Simulation summary

[r²SCAN] Heusler Fe2VSi: plasma frequency = 3.80 eV, rms Fermi velocity = 4.13 ×10⁵ m/s, resistivity times mean free path = 14.6 ×10⁻¹⁶ Ω m²
[r²SCAN] AgGeNbO5 (C2/c, monoclinic): field gradient Vzz (Ag) = 8.38 ×10²¹ V/m², field gradient's asymmetry (Ag) = 0.12, field gradient Vzz (Ge) = -1.70 ×10²¹ V/m², field gradient's asymmetry (Ge) = 0.39, quadrupole coupling size (Ge) = 8.07 MHz, highest NQR line (Ge) = 1.33 MHz